Calculated properties

Q: What does r2SCAN give for cuprite-type Ag2O (221) (terminated by half a plane of Ag over O, from the bulk band edges)?
A: The surface ionization energy is 5.2 eV.

Q: What does evGW0@r²SCAN give for AlB2PAs2 (space group Imm2) (+2% uniaxial deformation along [010])?
A: The theoretical E_g (direct) is 1.971 eV.

Task: estimate the r²SCAN+rVV10 with HSE06 band edges result for a SrS(100)/ZnSnSb2(100) heterostructure, coincidence cell 3.
Answer: valence-band offset (SrS minus ZnSnSb2) -0.882 eV and conduction-band offset (SrS minus ZnSnSb2) 2.17 eV

Q: What does TM give for a neutral calcium vacancy (V_Ca) (site 2 of 2) in Ca4MgTe5 (space group R-3m) (30-atom simulation cell, with respect to the elemental phases)?
A: The E_form is 5.3 eV.

Task: estimate the r²SCAN+rVV10 result for Mo2B(211)/Ge(100), coincidence cell 2.
Answer: minimum atom–atom distance between film and substrate 2.57 Å and interface dipole potential step ΔV 0.302 eV

Q: What does r2SCAN give for Ti2Cu2Zn (space group Cmmm)?
A: The unsigned quadrupole coupling constant (QCC) of Cu is 14.8 MHz, the highest nuclear quadrupole resonance frequency of copper is 8.30 MHz, the EFG tensor eigenvalue V_zz for Zn is 4.59 ×10²¹ V/m², the EFG asymmetry parameter η at the Zn site is 0.48, the unsigned quadrupole coupling constant (QCC) of Zn is 13.5 MHz and the highest nuclear quadrupole resonance frequency of zinc is 3.90 MHz.

Q: What does r2SCAN give for AuGa2 (space group Fm-3m)?
A: The free-carrier plasma frequency is 7.89 eV, the Fermi velocity v_F (rms) is 12.5 ×10⁵ m/s and the resistivity–mean free path product (ρλ) is 10.4 ×10⁻¹⁶ Ω m².

Q: What does r2SCAN give for SrAg2Zn9 (space group R-3m)?
A: The EFG tensor eigenvalue V_zz for Sr is 1.38 ×10²¹ V/m², the EFG asymmetry parameter η at the Sr site is 0.00, the unsigned quadrupole coupling constant (QCC) of Sr is 10.2 MHz, the highest nuclear quadrupole resonance frequency of strontium is 1.69 MHz, the EFG tensor eigenvalue V_zz for Ag is -0.11 ×10²¹ V/m² and the EFG asymmetry parameter η at the Ag site is 0.00.

Task: estimate the r2SCAN result for SrCa4Ir (space group Immm).
Answer: CIELAB lightness L* 78, a* (CIELAB colour) -1, b* coordinate in CIELAB colour space 13 and chroma in the CIE L*a*b* colour space 13

Task: estimate the r²SCAN with spin–orbit coupling result for hole carriers in L12 Pd3Sn (remark: The undoped crystal's own electrons and holes change the coefficient by 10 μV/K or more up to 10²¹ per cm³ at 300 K, up to 10²¹ at 600 K and up to 10²¹ at 900 K, and the second set's often at heavier doping and lower temperature too. Those values hang on the overlap, and on giving electrons and holes the same relaxation time).
Answer: Seebeck coefficient (1e+18 cm⁻³ doping, 300 K) 43 μV/K, Seebeck coefficient (1e+19 cm⁻³ doping, 300 K) 43 μV/K, Seebeck coefficient (1e+20 cm⁻³ doping, 300 K) 43 μV/K and Seebeck coefficient (1e+21 cm⁻³ doping, 300 K) 41 μV/K

Q: What does r²SCAN+rVV10 with HSE06 band edges give for calcite-type CaCO3(10−14) covered by Re(0001)?
A: The electron injection barrier is 3.04 eV.

Task: estimate the r²SCAN+rVV10 result for Cu3SiTe (space group P1).
Answer: crystal density 6.46 g/cm^3, formation energy ΔE_cp relative to the most competing phases 43 meV atom⁻¹, cohesive energy 4.00 eV/atom and DOS at the Fermi level 0.21 per eV per atom

Task: estimate the HSE06 result for SrTi2O5 (space group Cmcm).
Answer: high-frequency dielectric constant ε_∞ 4.71, refractive index n 2.17, birefringence δ 0.053, below-bandgap Fresnel reflectance 0.136 and electronic polarizability 12.9 Å³ per formula unit

Q: What does PBEsol give for Sr2AsCl (space group R-3m)?
A: The heat of formation is -1.7 eV/atom.

Task: estimate the r2SCAN result for Ir5Ge7 (space group I4mm).
Answer: elastic stiffness constant C11 294 GPa, elastic stiffness constant C12 161 GPa, elastic stiffness constant C13 124 GPa, elastic stiffness constant C33 288 GPa, elastic stiffness constant C44 44.1 GPa and elastic stiffness constant C66 114 GPa

Task: estimate the r²SCAN+rVV10 result for C14H16 (space group P-1).
Answer: energy above the convex hull 224 meV atom⁻¹, cohesive energy 4.79 eV/atom and crystal density 1.26 g/cm^3

Q: What does r2SCAN give for Tl2Hf5TaSb3S18 (space group P321)?
A: The volume is 30 Å^3/atom.

Task: estimate the r²SCAN+rVV10 with HSE06 band edges result for the Sb2Te(0001)/RbPrSe2(0001) contact (remark: this method failed a lab check: a barrier's change between two metals on one substrate; 4f levels left out).
Answer: electron injection barrier 2.43 eV and hole injection barrier 0.0857 eV

Q: What does AMSET without the carriers' screening of phonons (r²SCAN's bands fitted to HSE06's, with spin-orbit coupling) give for ZnIn3AsSe4 (space group P1)?
A: The POP share of the total hole scattering rate at 600 K (pure crystal) is 94 %, the ratio of the maximum p-type power factor along the best axis to the worst-axis power factor at the same carrier concentration (AMSET, 600 K) is 1.3, the peak thermoelectric power factor (PF) for holes along the most favorable axis calculated with AMSET at 600 K is 13.3 μW/(cm K²), the σ (p = 10¹⁹ cm⁻³, 600 K, AMSET) is 23 S/cm and the AMSET-calculated mobility at 600 K for a hole concentration of 10¹⁹ cm⁻³ is 14 cm²/(V s).

Task: estimate the PBEsol result for Mo3MnSn2C2 (space group P3m1).
Answer: crystal density 9.081 g/cm^3, average nearest-neighbour interatomic distance 2.261 Å, unit-cell parameter a 3.124 Å, lattice constant c 13.07 Å and average nearest-neighbor distance around Sn (CN = 12) 2.994 Å

Q: What does r²SCAN+rVV10 give for CeTe2S (space group Cmcm)?
A: The DOS at E_F with SOC is 0.24 per eV per atom.

Q: What does r2SCAN give for Mg2InC (space group P6_3/mmc)?
A: The volume is 19 Å^3/atom.

Task: estimate the r²SCAN+rVV10 result for Al0.5Hf0.39Sc0.11O0.73N0.65 glass (remark: a learned potential made the glass).
Answer: volumetric mass density 6.33 g/cm^3

Task: estimate the rev-vdW-DF2 result for La12Cu5AlSi3Se9S19 (space group P1).
Answer: volume 23 Å^3/atom